DFT results

Crystal  Space group  Method  Colour CIELAB (L*)  Colour CIELAB (a*)  Colour CIELAB (b*)  Colour CIELAB (C*)
Bi2Ni3Se2  #12  r2SCAN meta-GGA  77  1  1  1